Computed values

At the DFT-r2SCAN level, La solute in Pt at 900 K shows a segregation energy at the most favorable site of -2.951 eV and a solute misfit volume of 13.431 Å3.